First-principles data

Calculations on HfMo₂O₈ (hafnium molybdenum oxide) (space group P4/nnc) (temperature: 300) with self-consistent phonons (a learned potential corrected by r²SCAN, on DFT's structure as the potential relaxed it when warm) yield a vibrational entropy at 300 K from SCPH with an r2SCAN-corrected machine-learning potential of 212 J/(mol K), a temperature above which the structure is dynamically stable by SCPH with a machine-learning potential corrected to r2SCAN of 0.0 K and a SCPH anharmonicity σ at T = 300 K excluding zero-point fluctuations (interatomic potential corrected to the r2SCAN level) of 0.18.

With self-consistent phonons (a learned potential corrected by r²SCAN+rVV10, on DFT's structure as the potential relaxed it when warm), we obtain for BaSnS3 (space group Pnma) (temperature: 300) a vibrational entropy at 300 K from SCPH with an r2SCAN-corrected machine-learning potential of 165.0 J/(mol K) and a temperature above which the structure is dynamically stable by SCPH with a machine-learning potential corrected to r2SCAN of 0.0 K.